Calculated properties

compound, space group, functional, result
cubic AcRhH3, "Pm-3m, #221", "PBEsol, harmonic", ratio of the lowest phonon gap's upper edge to its lower (1 if there is no gap) by PBEsol 2.53; zero-point energy by PBEsol 93.4 meV per atom; vibrational entropy at 298 K by PBEsol 105.5 J/(mol K)
BaPbTeO6, P312, "PBEsol, harmonic", vibrational entropy at 298 K by PBEsol 214.2 J/(mol K); lowest phonon among the waves that double the cell (negative if imaginary) by PBEsol 30 cm⁻¹; highest phonon at Γ without the LO shift by PBEsol 645 cm⁻¹; mean phonon frequency by PBEsol 324 cm⁻¹; zero-point energy by PBEsol 60.2 meV per atom; ratio of the lowest phonon gap's upper edge to its lower (1 if there is no gap) by PBEsol 1.12
monoclinic KMg4B3O9, "P2/c, #13", "a learned potential, harmonic, on a structure that the potential relaxed and DFT didn't", ratio of the lowest phonon gap's upper edge to its lower (1 if there is no gap) by a learned potential 1.04; zero-point energy by a learned potential 96.5 meV per atom; vibrational entropy at 298 K by a learned potential 282 J/(mol K)
cubic PaTc2Si, "Fm-3m, #225", "PET-OMat, quasi-harmonic to first order, at constant pressure (on a structure that the potential relaxed and DFT didn't)", heat capacity at constant pressure at 300 K by a learned potential 98.0 J/(mol K)
TmPtGa, Pnma, "PBEsol, harmonic, at constant volume", harmonic heat capacity at 298 K by PBEsol 72.3 J/(mol K)
Ca2NiAg2Zn4, Cm, "PET-OMat, quasi-harmonic to first order, at constant pressure (on a structure that the potential relaxed and DFT didn't)", heat capacity at constant pressure at 300 K by a learned potential 225.0 J/(mol K)
3R-CaGe2, R-3m, PET-OMAD-S (machine-learned potential), lowest optical phonon at the zone centre (negative if imaginary) 145.4 cm⁻¹; mean linear thermal expansion coefficient at 300 K 12.94 10⁻⁶/K; thermal expansion coefficient across the c axis at 300 K 10.20 10⁻⁶/K; thermal expansion coefficient along the c axis at 300 K 18.42 10⁻⁶/K; mean Grüneisen parameter at 300 K 1.207; heat capacity at constant pressure at 300 K 71.97 J/(mol K)
tetragonal K2HgSnTe4, "I-42m, #121", "PET-OMAD, quasi-harmonic to first order, at constant pressure (on a structure that the potential relaxed and DFT didn't)", heat capacity at constant pressure at 300 K by a learned potential 204.8 J/(mol K)
trigonal ordered Sn0.125Si0.875, "P3m1, #156", PBEsol, lowest optical phonon at the zone centre (negative if imaginary) 56.80 cm⁻¹; heat capacity at constant pressure at 300 K 20.79 J/(mol K)
hexagonal MoP2, "P-6m2, #187", "PBEsol, quasi-harmonic to first order, at constant pressure, with the electrons' part, if any", heat capacity at constant pressure at 300 K by PBEsol 61.8 J/(mol K)
CuAu-ordered Al0.5Ga0.5As, "P-4m2, #115", PET-OMAD-S (machine-learned potential), mean linear thermal expansion coefficient at 300 K 4.959 10⁻⁶/K; mean Grüneisen parameter at 300 K 0.586; heat capacity at constant pressure at 300 K 45.62 J/(mol K); entropy at 298.15 K 61.96 J/(mol K)